* ScCuNa2F7 (Pnma): r²SCAN root-mean-square displacement of sodium atoms along a at 298 K 0.129 angstrom, rms displacement u_rms of Na along [010] at T = 298 K 0.121 angstrom, rms thermal displacement of Na atoms parallel to c at 298 K 0.138 angstrom, root-mean-square displacement of copper atoms along a at 298 K 0.080 angstrom, rms displacement u_rms of Cu along [010] at T = 298 K 0.085 angstrom, rms thermal displacement of Cu atoms parallel to c at 298 K 0.099 angstrom
* Sn3SeS5 (R3): LDA (remark: without LO-TO splitting) top zone-centre optical mode 328 cm^-1